First-principles data

| Crystal | Symmetry | Functional | Result |
|---|---|---|---|
| C30H20Cl2 | P-1 | r²SCAN+rVV10 | electrons per atom (filled shells, C 2p) 3.1; electrons per atom (filled shells, H 1s) 0.7; band centre from the valence band top (filled shells, H 1s) -6.52 eV; electrons per atom (filled shells, Cl 3p) 5.1; band centre from the valence band top (filled shells, Cl 3p) -4.16 eV |
| Ca$_2$MnAlO$_6$ | #14 | r²SCAN+U | electrons per atom (filled shells, Mn 3d) 4.8; band centre from the Fermi level (filled shells, Mn 3d) -3.76 eV; electrons per atom (filled shells, Al 3p) 0.6; band centre from the Fermi level (filled shells, Al 3p) -4.09 eV; electrons per atom (filled shells, O 2p) 5.1; band centre from the Fermi level (filled shells, O 2p) -2.34 eV |
| Ni$_2$Rh$_2$GeSi | #26 | r²SCAN | electrons per atom (filled shells, Ge 4p) 2.9; band centre from the Fermi level (filled shells, Ge 4p) -4.49 eV; electrons per atom (filled shells, Si 3p) 2.8; band centre from the Fermi level (filled shells, Si 3p) -4.64 eV |
| BaPt$_2$Cd$_4$ | #136 | r²SCAN | electrons per atom (filled shells, Ba 5p) 6.0; band centre from the Fermi level (filled shells, Ba 5p) -13.62 eV; electrons per atom (filled shells, Pt 5d) 9.5; band centre from the Fermi level (filled shells, Pt 5d) -2.75 eV; electrons per atom (filled shells, Cd 4d) 10; band centre from the Fermi level (filled shells, Cd 4d) -9.11 eV |
| NpP2S6 | P42/m | r²SCAN+rVV10 | electrons per atom (filled shells, Np 6d) 2.3; electrons per atom (filled shells, Np 5f) 3.9; band centre from the valence band top (filled shells, Np 5f) -0.89 eV; electrons per atom (filled shells, P 3p) 2.9; electrons per atom (filled shells, S 3p) 4.4; band centre from the valence band top (filled shells, S 3p) -2.40 eV |
| BaCm(CO3)2F | R-3m | r²SCAN | electrons per atom (filled shells, Ba 5p) 6.0; band centre from the valence band top (filled shells, Ba 5p) -10.87 eV; electrons per atom (filled shells, Cm 6d) 1.1; band centre from the valence band top (filled shells, Cm 6d) -4.24 eV; electrons per atom (filled shells, Cm 5f) 7.1; band centre from the valence band top (filled shells, Cm 5f) -0.88 eV |
| K$_2$Hf(AsO$_4$)$_2$ | #147 | r²SCAN | electrons per atom (filled shells, K 3p) 6.0; band centre from the valence band top (filled shells, K 3p) -11.02 eV; electrons per atom (filled shells, Hf 5d) 1.7; band centre from the valence band top (filled shells, Hf 5d) -3.18 eV; electrons per atom (filled shells, As 4s) 0.5; band centre from the valence band top (filled shells, As 4s) -7.82 eV |
| Mg$_2$RhPt$_3$Si$_4$ | #115 | r²SCAN | electrons per atom (filled shells, Rh 4d) 8.5; band centre from the Fermi level (filled shells, Rh 4d) -3.59 eV; electrons per atom (filled shells, Pt 5d) 9.0; band centre from the Fermi level (filled shells, Pt 5d) -4.98 eV; electrons per atom (filled shells, Si 3p) 3.0; band centre from the Fermi level (filled shells, Si 3p) -4.74 eV |
| SnSe$_3$ | #11 | r²SCAN+rVV10 | electrons per atom (filled shells, Sn 5s) 1.8; band centre from the Fermi level (filled shells, Sn 5s) -6.47 eV; electrons per atom (filled shells, Sn 5p) 1.9; electrons per atom (filled shells, Se 4p) 4.2; band centre from the Fermi level (filled shells, Se 4p) -3.69 eV |
| Y$_2$PtAl$_8$ | #123 | r²SCAN | electrons per atom (filled shells, Y 4d) 2.7; band centre from the Fermi level (filled shells, Y 4d) -2.64 eV; electrons per atom (filled shells, Pt 5d) 9.0; band centre from the Fermi level (filled shells, Pt 5d) -5.17 eV; electrons per atom (filled shells, Al 3p) 2.1; band centre from the Fermi level (filled shells, Al 3p) -3.58 eV |
| ZrCuZn | #189 | r²SCAN | electrons per atom (filled shells, Zr 4d) 3.4; band centre from the Fermi level (filled shells, Zr 4d) -1.94 eV; electrons per atom (filled shells, Cu 3d) 9.6; band centre from the Fermi level (filled shells, Cu 3d) -3.57 eV; electrons per atom (filled shells, Zn 3d) 9.9; band centre from the Fermi level (filled shells, Zn 3d) -7.19 eV |
| Mg$_4$Ni$_5$Bi$_4$ | #160 | r²SCAN | electrons per atom (filled shells, Ni 3d) 9.1; band centre from the Fermi level (filled shells, Ni 3d) -1.64 eV; electrons per atom (filled shells, Bi 6s) 1.8; band centre from the Fermi level (filled shells, Bi 6s) -11.59 eV; electrons per atom (filled shells, Bi 6p) 4.1; band centre from the Fermi level (filled shells, Bi 6p) -3.61 eV |
| Zr$_4$SnC$_2$Bi | #187 | r²SCAN | electrons per atom (filled shells, Zr 4d) 3.0; band centre from the Fermi level (filled shells, Zr 4d) -2.85 eV; electrons per atom (filled shells, Sn 5s) 1.5; band centre from the Fermi level (filled shells, Sn 5s) -7.58 eV; electrons per atom (filled shells, Sn 5p) 2.8; band centre from the Fermi level (filled shells, Sn 5p) -2.85 eV |
| CsNa$_2$GaF$_6$ | #146 | r²SCAN | electrons per atom (filled shells, F 2p) 5.7; band centre from the valence band top (filled shells, F 2p) -1.05 eV |
| YNi3Si2 | C2/m | r²SCAN | electrons per atom (filled shells, Y 4d) 2.3; band centre from the Fermi level (filled shells, Y 4d) -2.93 eV; electrons per atom (filled shells, Ni 3d) 8.9; band centre from the Fermi level (filled shells, Ni 3d) -2.32 eV; electrons per atom (filled shells, Si 3p) 3.1; band centre from the Fermi level (filled shells, Si 3p) -3.77 eV |
| NiPd$_2$Pt$_9$ | #123 | r²SCAN | electrons per atom (filled shells, Ni 3d) 8.7; band centre from the Fermi level (filled shells, Ni 3d) -2.17 eV; electrons per atom (filled shells, Pd 4d) 9.2; band centre from the Fermi level (filled shells, Pd 4d) -2.83 eV; electrons per atom (filled shells, Pt 5d) 8.9; band centre from the Fermi level (filled shells, Pt 5d) -3.40 eV |
| Ba$_3$Fe$_2$NbO$_9$ | #164 | r²SCAN+U | electrons per atom (filled shells, O 2p) 5.1; band centre from the Fermi level (filled shells, O 2p) -2.62 eV |
| Sc$_2$ZrZn$_3$ | #123 | r²SCAN | electrons per atom (filled shells, Sc 3d) 2.1; band centre from the Fermi level (filled shells, Sc 3d) -1.57 eV; electrons per atom (filled shells, Zr 4d) 3.6; band centre from the Fermi level (filled shells, Zr 4d) -1.63 eV; electrons per atom (filled shells, Zn 3d) 9.9; band centre from the Fermi level (filled shells, Zn 3d) -7.23 eV |
| AuTi$_4$S$_8$ | #216 | r²SCAN | electrons per atom (filled shells, Au 5d) 9.5; band centre from the Fermi level (filled shells, Au 5d) -4.24 eV; electrons per atom (filled shells, Ti 3d) 2.6; band centre from the Fermi level (filled shells, Ti 3d) -3.57 eV; electrons per atom (filled shells, S 3p) 4.6; band centre from the Fermi level (filled shells, S 3p) -3.76 eV |
| SrNiAl$_4$ | #51 | r²SCAN | electrons per atom (filled shells, Ni 3d) 8.9; band centre from the Fermi level (filled shells, Ni 3d) -2.93 eV; electrons per atom (filled shells, Al 3p) 2.4; band centre from the Fermi level (filled shells, Al 3p) -3.56 eV |
| Zr$_4$PtCu$_3$ | #25 | r²SCAN | electrons per atom (filled shells, Zr 4d) 3.1; band centre from the Fermi level (filled shells, Zr 4d) -2.07 eV; electrons per atom (filled shells, Pt 5d) 8.8; band centre from the Fermi level (filled shells, Pt 5d) -4.34 eV; electrons per atom (filled shells, Cu 3d) 9.6; band centre from the Fermi level (filled shells, Cu 3d) -3.57 eV |
| MnPt$_5$Bi | #123 | r²SCAN | electrons per atom (filled shells, Bi 6p) 3.1; band centre from the Fermi level (filled shells, Bi 6p) -4.05 eV |
| Sr$_2$Zn$_7$In | #115 | r²SCAN | electrons per atom (filled shells, Zn 3d) 10; band centre from the Fermi level (filled shells, Zn 3d) -7.38 eV; electrons per atom (filled shells, In 5s) 1.6; band centre from the Fermi level (filled shells, In 5s) -5.58 eV; electrons per atom (filled shells, In 5p) 3.4; band centre from the Fermi level (filled shells, In 5p) -2.47 eV |
| Fe$_2$N (diiron nitride) | #2 | r²SCAN | electrons per atom (filled shells, Fe 3d) 6.5; band centre from the Fermi level (filled shells, Fe 3d) -3.43 eV; electrons per atom (filled shells, N 2p) 4.4; band centre from the Fermi level (filled shells, N 2p) -6.32 eV |